Calculated properties

monoclinic LiMgTi2TaC2O3 [P2_1/m] was studied in r²SCAN, where its cell volume V equals 200.0 Å³ and its number of formula units Z equals 2.

Within PBEsol, tetragonal KBaSeI [P4/mmm] is found to have a cell volume V of 151.9 Å³ and a number of atoms in the cell of 4.

tetragonal FeCo2Si6 [I4/mmm] was studied in r²SCAN, where its cell volume V (18 atoms) equals 227.7 Å³ and its volume per atom equals 12.65 Å³.

Within PBE, vacancy-ordered double perovskite Rb2ZrCl6 is found to have a cell volume V of 1147 Å³, a number of atoms in the cell of 36 and a volume per atom of 31.85 Å³.

Within PBEsol, rocksalt HfC is found to have a cell volume V of 97.76 Å³ and a number of formula units Z of 4.

cubic TiMnCoGe [F-43m] was studied in SOGGA, where its cell volume V equals 188.0 Å³, its number of formula units Z equals 4 and its volume per atom equals 11.75 Å³.

hexagonal K2ZrO3 [P6_3/mcm] was studied in HSE06+D3, where its cell volume V (24 atoms) equals 353.0 Å³ and its volume per atom equals 14.71 Å³.

orthorhombic WReB8 [Pmmm] was studied in r²SCAN, where its cell volume V equals 84.40 Å³, its number of formula units Z equals 1 and its volume per atom equals 8.440 Å³.

ZrMn4Ni15 [P4/mmm] was studied in r²SCAN, where its cell volume V equals 230.6 Å³ and its number of formula units Z equals 1.

Within PBEsol, orthorhombic ordered Mg0.125Hg0.125Zn0.75S0.5Se0.5 [Fmm2] is found to have a cell volume V of 1399 Å³ and a number of atoms in the cell of 64.

Within r²SCAN, tetragonal HgMoNiIr [I4/mmm] is found to have a cell volume V (16 atoms) of 241.9 Å³.

Within PBEsol, monoclinic Li4In2GaAs [C2/m] is found to have a cell volume V of 275.6 Å³ and a number of formula units Z of 2.